Simulation summary

Formula	Space group	Functional	Result
MgHf₂Ti₃N₆	C2/m	DFT-r2SCAN	unit cell volume 247.9 Å³; number of formula units Z 2; volume per atom 10.33 Å³
SrIr₂Si₂	I4/mmm	DFT-r2SCAN	unit cell volume (Z = 2) 178.3 Å³
RbLiTe₂	P6₃/mmc	DFT-PBEsol	unit cell volume 292.6 Å³; number of formula units Z 2
Hf₃VCo₄Si₄	Pm	DFT-PBEsol	unit cell volume (Z = 1) 161.3 Å³
AuAg	R-3m	PET-MAD-S 1.6 (machine-learned potential)	unit cell volume (hexagonal axes) 105.5 Å³; number of atoms in the cell 6; volume per atom 17.58 Å³
TlCuZrTe₃	P2₁/m	DFT-r2SCAN	unit cell volume 358.9 Å³; number of formula units Z 2
GaAlAs2	P3m1	PET-MAD-S 1.6+D3(BJ) (machine-learned potential)	unit cell volume (4 atoms) 90.17 Å³; volume per atom 22.54 Å³
Ca₂Ir₃AgSn₄	P4̄m2	DFT-r2SCAN	unit cell volume 220.6 Å³; number of formula units Z 1; volume per atom 22.06 Å³